{"formula": "GaB2P2Sb", "sg": "P3m1", "xc": "vdW-DF3-opt1", "remark": "doubtful: the gap is so narrow that the bands may be inverted", "harmonic average of the effective mass of holes over crystal directions [m0]": 0.232}
{"formula": "H2HfSe2", "sg": "C2/m", "xc": "r2SCAN", "remark": "doubtful", "harmonic average of the effective mass of holes over crystal directions [m0]": 0.295}
{"formula": "C5FeO5", "sg": "C2/c", "case": "at 0.5 GPa", "xc": "LDA+U", "remark": "doubtful", "harmonic average of the effective mass of holes over crystal directions [m0]": 5.613}
{"formula": "Ga6InN7", "sg": "R3m", "case": "ε = -1.5% along [1-100], all other strain components zero", "xc": "PBEsol", "harmonic average of the effective mass of holes over crystal directions [m0]": 0.529, "ΔE vs. the undeformed cell [meV per atom]": 2.894, "tension-positive uniaxial stress [GPa]": -5.007}
{"formula": "HgLi2Se3SiTe", "sg": "Cm", "xc": "r2SCAN", "harmonic average of the effective mass of holes over crystal directions [m0]": 0.974, "maximum zone-centre phonon frequency ω_max of the modelled cell [cm-1]": 426.7}
{"formula": "N8Si5Sn", "sg": "Pm", "xc": "PBEsol", "harmonic average of the effective mass of holes over crystal directions [m0]": 1.263, "G_H [GPa]": 87.84, "polycrystalline Young's modulus (Hill) [GPa]": 227.1, "maximum zone-centre phonon frequency ω_max of the modelled cell [cm-1]": 1070, "ΔE_mix vs. P63/m Si3N4 and P63/m Sn3N4 [meV per atom]": 89.03, "ν_VRH": 0.293}
{"formula": "Al4BaCaO8", "sg": "Pm", "xc": "LMBJ", "harmonic average of the effective mass of holes over crystal directions [m0]": 2.768}
{"formula": "C12H6S6", "sg": "C2/c", "xc": "PBEsol+D3(BJ)", "remark": "doubtful", "harmonic average of the effective mass of holes over crystal directions [m0]": 2.983}
{"formula": "BrCl3HgNa2", "sg": "Amm2", "xc": "PBEsol", "remark": "doubtful", "harmonic average of the effective mass of holes over crystal directions [m0]": 1.339}
{"formula": "Br4Cs2F2Pb", "sg": "C2/m", "xc": "PBEsol", "remark": "doubtful", "harmonic average of the effective mass of holes over crystal directions [m0]": 1.105}
{"formula": "AsBaTl", "sg": "P3m1", "xc": "PBEsol", "harmonic average of the effective mass of holes over crystal directions [m0]": 0.261, "G_H [GPa]": 16.62, "polycrystalline Young's modulus (Hill) [GPa]": 42.98, "elastic stiffness c11 [GPa]": 64.08, "elastic stiffness c12 [GPa]": 22.68}
{"formula": "FScSe", "sg": "Cmcm", "xc": "r2SCAN", "harmonic average of the effective mass of holes over crystal directions [m0]": 0.521, "G_H [GPa]": 36.45, "polycrystalline Young's modulus (Hill) [GPa]": 93.03, "maximum zone-centre phonon frequency ω_max of the modelled cell [cm-1]": 526.1, "ν_VRH": 0.276, "isotropic aggregate V_P [km s⁻¹]": 5.214}
{"formula": "C4H6O2", "sg": "Fdd2", "xc": "r2SCAN", "remark": "doubtful", "harmonic average of the effective mass of holes over crystal directions [m0]": 4.606}
{"formula": "Cd2HgSSe3Zn", "sg": "Cm", "xc": "PBEsol", "remark": "doubtful: the gap is so narrow that the bands may be inverted", "harmonic average of the effective mass of holes over crystal directions [m0]": 0.090}
{"formula": "Fr2ScInI6", "sg": "Fm-3m", "xc": "r2SCAN+D3(BJ)-ATM", "harmonic average of the effective mass of holes over crystal directions [m0]": 0.499}
{"formula": "PbSi7C8", "sg": "F-43m", "xc": "LDA", "harmonic average of the effective mass of holes over crystal directions [m0]": 0.728}